DFT results

DFT (r2SCAN) gives AlMnCu2 Heusler alloy in Fm-3m an interband ε2 (3 eV) of 9.9 and an interband ε2 (5 eV) of 9.3.
r2SCAN+rVV10 predicts that InScPt2Te5 in Pm (no spin) has a volume of 26.9 Å³/atom.
DFT (r2SCAN) predicts that VAm6O12 in R-3 has a mean Bader charge (Am) of 2.14 e, a mean Bader charge (V) of 2.27 e and a mean Bader charge (O) of -1.26 e.
DFT (PBEsol) predicts that TiTaGe2 in Pmmm has a density of 9.791 g/cm³, a mean distance to the nearest neighbour of 2.756 Å, a lattice constant a of 3.351 Å, a lattice constant b of 3.372 Å, a lattice constant c of 5.614 Å and a mean distance from the Ge site to its 12 nearest neighbours of 2.867 Å.
r2SCAN+rVV10 predicts that PtSr6N in C2/m has a magnetisation of 0.020 T and a spin polarisation at Fermi level of 22 %.
r2SCAN + spin-orbit coupling gives holes in Ba2Te3 in P-1 (remark: The undoped crystal's own electrons and holes change the coefficient by 10 μV/K or more up to 10¹⁸ per cm³ at 900 K, and the second set's often at heavier doping and lower temperature too. Those values hang on the gap, and on giving electrons and holes the same relaxation time. r2SCAN usually makes a gap too narrow. HSE06 gives these bands a gap of 1.41 eV) a highest power factor over relaxation time (300 K) of 15 ×10¹⁰ W/(m K² s), a highest power factor over relaxation time (600 K) of 34 ×10¹⁰ W/(m K² s) and a highest power factor over relaxation time (900 K) of 49 ×10¹⁰ W/(m K² s).
DFT (r2SCAN) predicts that SrPdGa6 in P4/mmm has an interband ε2 (0.5 eV) of 53, an interband ε2 (0.75 eV) of 47, an interband ε2 (1 eV) of 34, an interband ε2 (1.25 eV) of 24, an interband ε2 (1.5 eV) of 20 and an interband ε2 (2 eV) of 19.
r2SCAN+rVV10 predicts that amorphous Hf0.71Al0.29O0.76N0.73 (remark: a learned potential made the glass; this method failed its lab check; its conductivities tend to be low) has a Allen-Feldman thermal conductivity (100 K) of 0.358 W/(m K), a Allen-Feldman thermal conductivity (150 K) of 0.501 W/(m K), a Allen-Feldman thermal conductivity (200 K) of 0.619 W/(m K), a Allen-Feldman thermal conductivity (250 K) of 0.710 W/(m K), a Allen-Feldman thermal conductivity (400 K) of 0.866 W/(m K) and a Allen-Feldman thermal conductivity (500 K) of 0.917 W/(m K).